Task: estimate the r2SCAN+rVV10 result for Tl2YScTe4 (No. 166).
Answer: unit cell volume (hexagonal axes, Z = 3) 782.4 Å³ and volume per atom 32.60 Å³

Task: estimate the GGA-PBEsol result for GaAl5P6 (Cm).
Answer: unit cell volume (24 atoms) 489.9 Å³

Task: estimate the MACE-MPA-0 (machine-learned potential) result for ThMn12-type Be12Ti.
Answer: unit cell volume 222.2 Å³ and number of formula units Z 2

Q: What does PET-OMat-S (machine-learned potential) give for GaPO4 (No. 82)?
A: The unit-cell volume (Z = 2) is 187.7 Å³ and the volume per atom is 15.64 Å³.

Task: estimate the GGA-PBEsol result for rock-salt CaSe (Fm-3m).
Answer: unit cell volume 202.9 Å³, number of atoms in the cell 8 and volume per atom 25.36 Å³

Task: estimate the PET-OMat-S (machine-learned potential) result for Nb3GaC (No. 63).
Answer: unit cell volume 302.8 Å³ and number of atoms in the cell 20

Q: What does MACE-MPA-0 (machine-learned potential) give for SrCu2O3 (No. 65)?
A: The volume of the unit cell (Z = 2) is 163.8 Å³.

Q: What does GGA-PBEsol give for RbNa4AuP2 (No. 166)?
A: The unit cell volume (hexagonal axes) is 606.9 Å³, the number of formula units Z is 3 and the volume per atom is 25.29 Å³.

Q: What does OFR2 give for RhCu4Al3 (No. 156)?
A: The cell volume V is 104.8 Å³ and the number of formula units Z is 1.

Task: estimate the GGA-PBEsol result for BaWSe4 (No. 141).
Answer: cell volume V (24 atoms) 839.0 Å³

Task: estimate the r2SCAN+D3(BJ) result for Ag2NaIrH6 (No. 225).
Answer: cell volume (40 atoms) 385.5 Å³

Task: estimate the r²SCAN result for Co9O8Cl2 (No. 115).
Answer: unit-cell volume (19 atoms) 249.5 Å³

Q: What does r2SCAN+rVV10 give for LaYN2 (No. 129)?
A: The unit-cell volume is 133.0 Å³ and the number of atoms in the cell is 8.

Q: What does r²SCAN give for CsRu2P2 (I4/mmm)?
A: The cell volume V is 229.6 Å³ and the number of atoms in the cell is 10.

Q: What does rVV10 give for LaCuAlSi2 (No. 107)?
A: The volume of the conventional unit cell is 188.9 Å³, the number of formula units Z is 2 and the volume per atom is 18.89 Å³.

Q: What does r2SCAN+rVV10 give for SrPrEuNbO6 (No. 2)?
A: The cell volume V (Z = 2) is 293.0 Å³.

Q: What does r²SCAN give for ZnGeAs2 (No. 115)?
A: The conventional cell volume (4 atoms) is 90.08 Å³ and the volume per atom is 22.52 Å³.

Q: What does GGA-PBEsol give for Ga3Al4BN8 (No. 156)?
A: The unit cell volume (16 atoms) is 164.2 Å³.

Task: estimate the r²SCAN result for BaAlO2(O2) (No. 2).
Answer: unit cell volume (24 atoms) 373.2 Å³ and volume per atom 15.55 Å³

Q: What does r²SCAN give for YScCuAl (No. 216)?
A: The volume of the unit cell is 329.0 Å³ and the number of formula units Z is 4.

Task: estimate the GGA-PBEsol result for CaGa4 (No. 139).
Answer: unit-cell volume (Z = 2) 195.9 Å³

Q: What does GFN1-xTB (tight binding) give for Ga2Al2NP3 (C2)?
A: The volume of the unit cell (16 atoms) is 309.2 Å³ and the volume per atom is 19.32 Å³.

Q: What does r2SCAN+rVV10 give for BeSe (No. 136)?
A: The cell volume V (Z = 4) is 142.7 Å³.

Q: What does HSE give for HgGa4Sb4Te (Cm)?
A: The volume of the conventional unit cell is 602.0 Å³, the number of atoms in the cell is 20 and the volume per atom is 30.10 Å³.

Q: What does GGA-PBEsol give for BaInSi2Ge (No. 44)?
A: The conventional cell volume (Z = 2) is 235.1 Å³.

Q: What does GGA-PBEsol give for InAl3PSb3 (No. 160)?
A: The volume of the conventional unit cell (hexagonal axes, 24 atoms) is 675.7 Å³.

Task: estimate the PET-OMAD-S (machine-learned potential) result for BaGa (No. 12).
Answer: unit-cell volume 310.2 Å³ and number of atoms in the cell 8

Q: What does BLYP give for LaAgZnAl2 (No. 119)?
A: The cell volume is 222.3 Å³, the number of formula units Z is 2 and the volume per atom is 22.23 Å³.

Q: What does r²SCAN give for YPt2Ag (No. 139)?
A: The conventional cell volume is 144.9 Å³ and the number of atoms in the cell is 8.

Q: What does PET-OMat (a learned potential that was trained on PBE), at its own relaxed structure and not DFT's give for Ni2TiIn (Fm-3m)?
A: The cell volume is 229.0 Å³ and the number of formula units Z is 4.

Task: estimate the r²SCAN result for HfCu2Si2 (No. 139).
Answer: unit-cell volume (10 atoms) 140.2 Å³

Task: estimate the GGA-PBE result for LiFeO2 (P-4m2).
Answer: volume of the unit cell 43.84 Å³, number of atoms in the cell 4 and volume per atom 10.96 Å³